DFT results

We ran at 0 K, r2SCAN+rVV10 on Cd3Zn2TeSe4 (Imm2) and found that its largest clamped electro-optic coefficient is 4.07 pm/V, its clamped n³r along the optimal direction is 74.0 pm/V and its maximum ratio of clamped n³r to the dielectric constant in the field direction is 7.25 pm/V.